First-principles data

FeCo9Pt2 in P3m1, +3% biaxial strain in the (11-20) plane | AM05 | density of electronic states g(E) within roughly 0.4 eV on either side of the Fermi level: 1.011 states/eV per atom | spin polarization near EF: -61.39 % | maximum spin magnetic moment on a single atom: 2.690 μB
YFe4Ni8 in C2/m, neutral Fe-on-Ni antisite (14-fold site), 26-atom cell | r²SCAN | density of electronic states g(E) within roughly 0.4 eV on either side of the Fermi level: 0.759 states/eV per atom | spin polarization near EF: -56.57 % | total magnetic moment per cell: 34.7 μB | maximum spin magnetic moment on a single atom: 3.083 μB
Nb5W in C2/m | optB88-vdW | density of electronic states g(E) within roughly 0.4 eV on either side of the Fermi level: 1.228 states/eV per atom
intermetallic Ce2NiGa10 in I4/mmm, neutral native gallium interstitial, supercell of 26 atoms | GGA-PBEsol | density of electronic states g(E) within roughly 0.4 eV on either side of the Fermi level: 1.457 states/eV per atom | maximum spin magnetic moment on a single atom: 0.557 μB
La4SnPb3O4 (lanthanum tin lead oxide) in I4mm | rev-vdW-DF2 (remark: doubtful) | density of electronic states g(E) within roughly 0.4 eV on either side of the Fermi level: 0.314 states/eV per atom
Hf2Ta4NbC7 in I4mm | r²SCAN | density of electronic states g(E) within roughly 0.4 eV on either side of the Fermi level: 0.279 states/eV per atom
Ba7Bi3N2 (barium bismuth nitride) in I4/mmm | r²SCAN | density of electronic states g(E) within roughly 0.4 eV on either side of the Fermi level: 0.642 states/eV per atom
Sr2Cu2O5 in Pbam, -3% uniaxial strain along [001], other dimensions held | r²SCAN | density of electronic states g(E) within roughly 0.4 eV on either side of the Fermi level: 0.325 states/eV per atom | axial stress under uniaxial loading (tensile positive): -7.968 GPa